Calculated properties

chalcopyrite-type BeP2Si, point defect O_P by r2SCAN with HSE06 band edges => number of unpaired electrons (q = +1) 0.00, number of unpaired electrons (q = 0) 1, number of unpaired electrons (q = -1) 0.00
MgGeN2 (space group Cm), Mg on Ge's site, site 2a at 0.75 0 0.27 by r2SCAN with HSE06 band edges (remark: further charges may be stable) => number of unpaired electrons (q = -1) 1, number of unpaired electrons (q = -2) 0.00
ordered In0.5Al0.5P (space group I-42d), point defect P_Al by r2SCAN with HSE06 band edges => number of unpaired electrons (q = +2) 0.00, number of unpaired electrons (q = +1) 1, number of unpaired electrons (q = 0) 0.00, number of unpaired electrons (q = -1) 1
ordered ZnTe0.5Se0.5 (space group Cm), point defect Eu_Zn, at (0.75, 0, 0.22), Wyckoff 2a by r2SCAN+rVV10 with HSE06 band edges (remark: further charges may be stable) => number of unpaired electrons (q = 0) 7
Cu2RbS4V (space group Ama2), point defect N_S, Wyck. 4b, frac. coords. 0.25 0.3 0.51 by r2SCAN with HSE06 band edges => number of unpaired electrons (q = 0) 1, number of unpaired electrons (q = -1) 0.00
1:2 ordered perovskite Ba3MgNb2O9, point defect Co_Mg by r2SCAN with HSE06 band edges (remark: further charges may be stable) => number of unpaired electrons (q = +3) 2, number of unpaired electrons (q = +2) 3, number of unpaired electrons (q = +1) 4, number of unpaired electrons (q = 0) 3, number of unpaired electrons (q = -1) 2
ordered Mg0.25Cd0.25Zn0.5Se (space group I-42m), point defect In_Cd by r2SCAN+rVV10 with HSE06 band edges (remark: further charges may be stable) => number of unpaired electrons (q = +1) 0.00, number of unpaired electrons (q = 0) 1
Sc3Ga5O12 (space group Ia-3d), N on O's site by r2SCAN with HSE06 band edges (remark: further charges may be stable) => number of unpaired electrons (q = +3) 2, number of unpaired electrons (q = +2) 1, number of unpaired electrons (q = +1) 0.00, number of unpaired electrons (q = -1) 0.00
CoLa3O6S3W (space group P63/m), point defect V_S by r2SCAN with HSE06 band edges (remark: further charges may be stable) => number of unpaired electrons (q = +2) 0.00, number of unpaired electrons (q = 0) 2
CdCl3Rb (space group Pnma), point defect Cl_i by r2SCAN+rVV10 with HSE06 band edges => number of unpaired electrons (q = +1) 0.00, number of unpaired electrons (q = 0) 1, number of unpaired electrons (q = -1) 0.00
PbSb2O6-type CaO6Sb2, point defect W_Sb by r2SCAN with HSE06 band edges => number of unpaired electrons (q = +1) 0.00, number of unpaired electrons (q = 0) 1
delafossite AgO2Rh, point defect Rh_Ag by r2SCAN with HSE06 band edges (remark: further charges may be stable) => number of unpaired electrons (q = -1) 1
FeSi2 (space group Cmce), point defect N_Si, at (x, y, z) = (0.13, 0.23, 0.45), Wyckoff 16g by r2SCAN with HSE06 band edges => number of unpaired electrons (q = +1) 2, number of unpaired electrons (q = 0) 1, number of unpaired electrons (q = -3) 0.00
Ag2GeMgS4 (space group I-4), point defect Ge_Mg by r2SCAN with HSE06 band edges (remark: further charges may be stable) => number of unpaired electrons (q = +2) 0.00, number of unpaired electrons (q = +1) 1, number of unpaired electrons (q = 0) 0.00
MgS (space group R3m), point defect Sc_Mg, at (0, 0, 0.22), Wyckoff 3a by r2SCAN with HSE06 band edges (remark: further charges may be stable) => number of unpaired electrons (q = +1) 0.00, number of unpaired electrons (q = 0) 1
CaIn2S4 (space group Cccm), Mg on In's site by r2SCAN with HSE06 band edges (remark: further charges may be stable) => number of unpaired electrons (q = 0) 1, number of unpaired electrons (q = -1) 0.00